MnRhAs [P-62m] by r2SCAN meta-GGA → EFG Vzz (Mn) -1.29 ×10²¹ V/m², quadrupole asymmetry parameter for manganese 0.18, absolute value of the nuclear quadrupole coupling constant of manganese 10.3 MHz, highest-frequency Mn NQR line 3.08 MHz, EFG Vzz (Rh) 1.37 ×10²¹ V/m², quadrupole asymmetry parameter for rhodium 0.86
wurtzite zinc(II) oxide, interstitial B diffusion, charge state +3 by RPA+ on r2SCAN's orbitals (remark: this method missed its lab check) → diffusion barrier in the (0 0 1) plane 1.21 eV
Nb3PdCu [I4mm] by r2SCAN meta-GGA → absolute value of the nuclear quadrupole coupling constant of copper 2.72 MHz, highest-frequency Cu NQR line 1.36 MHz
CaIr2Ga9 [P6/mmm] by r2SCAN meta-GGA → unscreened Drude plasma energy 3.14 eV, smallest principal Drude plasma energy ħω_p 2.98 eV, lowest plasmon excitation energy 14.80 eV, threshold photon energy ħω_ib for interband absorption 0.31 eV, αs (opaque sample) 45 %, luminous transmittance T_lum for a 10 nm thin film 12 %
MgRuO4F [C2/m] by r2SCAN meta-GGA → density of states N(E) averaged over approximately EF ± 0.4 eV 0.342 states/eV per atom, degree of spin polarisation around EF 82.48 %, largest atomic spin magnetic moment 0.438 μB
dwornikite (NiSO4·H2O) by AM05 → C33 96.4 GPa, C44 36.1 GPa, C66 32.8 GPa
C14H10CoN6O4 [Cc] by r2SCAN+rVV10 → stiffness coefficient c44 4.8 GPa, stiffness coefficient c55 6.1 GPa, stiffness coefficient c66 12.0 GPa, stiffness coefficient c15 2.8 GPa, stiffness coefficient c25 -1.5 GPa, stiffness coefficient c35 2.7 GPa
Al2SnS4 [P4_32_12] by r2SCAN+rVV10 → atomic volume 23.1 A^3/atom